MgHfO3 [R-3] | PBE0 | total magnetic moment: 0.00 μB/formula unit
Lu2CdSe4 [Fd-3m] | r²SCAN+rVV10 | total spin moment per formula unit: 0.00 μB
Y3NiO6 [P2/m] | r²SCAN+U | magnetic moment: 0.00 μB per formula unit
Na3TlAg2O6 [C2/m] | r²SCAN+rVV10 | magnetic moment per formula unit: 0.00 μB
layered perovskite Rb2MnF4 | rMS-RPBEl (remark: not the ground state) | net moment: 5.00 μB/formula unit
Zn2W3O8 [R3m] | r2SCAN | magnetic moment: 0.00 μB per formula unit
La2MoO6 [I-42m] | r²SCAN+rVV10 | total magnetic moment: 0.00 μB per formula unit
Ba2LuMgH3O3 [R3m] | HSEsol | total spin moment: 0.00 μB/formula unit
Mn3W2Cl12 [P31m] | r²SCAN+U+rVV10 | magnetic moment: 5.00 μB/formula unit
Fe3Co10Pd [P3m1] | PBEsol (remark: another spin order may be lower) | total magnetic moment: 23.12 μB per formula unit
half-Heusler TiRhSb [F-43m] | r²SCAN+rVV10 | magnetic moment: 0.00 μB per formula unit
K3Y2CrSe6 [C2/m] | r²SCAN+rVV10 | total spin moment per formula unit: 3.0 μB
spinel ZnNi2O4 | LDA | total magnetic moment per formula unit: 1.88 μB
CoRu3Ni3 [Imm2] | r2SCAN (remark: another spin order may be lower) | magnetic moment per formula unit: 3.65 μB
Y2FeCoO6 [P2_1/c] | PBE+U (remark: another spin order may be lower) | net moment: 5.0 μB/formula unit
CrZn2Te3 [Imm2] | r2SCAN (remark: another spin order may be lower) | total magnetic moment: 4.00 μB per formula unit
Hf2Ni2Rh4B [I4/mmm] | r2SCAN | net moment: 0.46 μB/formula unit
Hf3V2Ge3 [P6_3/mcm] | r2SCAN | total magnetic moment: 0.00 μB/formula unit
Ta3Sb [P4/nmm] | r2SCAN | magnetic moment: 0.00 μB/formula unit
ZrTiSi [P4/nmm] | r2SCAN (remark: the magnetic order is undecided) | magnetic moment: 0.8 μB/formula unit
RbNbSeS2 [Cmc21] | r2SCAN | net moment per formula unit: 0.00 μB
TlCrTe2 [R-3m] | r²SCAN+rVV10 | magnetic moment: 3.1 μB per formula unit
romarchite (SnO) | r²SCAN+rVV10 | net magnetic moment: 0.00 μB/formula unit
Ti4NiH5 [Cmc2_1] | r2SCAN | net magnetic moment: 0.00 μB/formula unit
LuFeBC [Pm] | r2SCAN | total magnetic moment per formula unit: 2.0 μB
TiPdCuAu [I-4m2] | r2SCAN | magnetic moment: 0.63 μB/formula unit
Li3MnB2O6 [P21/c] | PBE+U | magnetic moment per formula unit: 0.00 μB
LiNbO3-type FeScO3 [R3c] | r²SCAN+U | net magnetic moment: 0.00 μB per formula unit
Ni2BiSbO8 [Imm2] | HSE06 (remark: another spin order may be lower) | magnetic moment: 2.00 μB/formula unit
Co2AgNi [P4/mmm] | r2SCAN (remark: another spin order may be lower) | net magnetic moment: 4.53 μB/formula unit
LaY2Si2 [I4/mmm] | r2SCAN | magnetic moment: 0.00 μB/formula unit
Hf7Cu10 [Cmce] | r2SCAN | net moment: 0.00 μB/formula unit